DFT results

| formula | space group | method | elastic constant (C11) [GPa] | elastic constant (C12) [GPa] | elastic constant (C13) [GPa] | elastic constant (C22) [GPa] | elastic constant (C23) [GPa] | elastic constant (C33) [GPa] |
|---|---|---|---|---|---|---|---|---|
| SrNiRuO6 | C2 | r²SCAN+U | 216 | 106 | 62.1 | 219 | 68.0 | 121 |